DFT results

Ga<sub>4</sub>CdSb<sub>4</sub>Se [R3m, No. 160] by DFT (r2SCAN) -> r2SCAN λ<sub>ep</sub> at a hole doping of 0.05 h⁺/atom 0.262, logarithmic average phonon frequency ω<sub>log</sub> at 0.05 holes per atom in r2SCAN 12.9 meV, r2SCAN superconducting transition temperature from anisotropic theory with 0.05 holes per atom 0.0 K, superconducting critical temperature T<sub>c</sub> at a hole concentration of 0.05 per atom in r2SCAN 0.0 K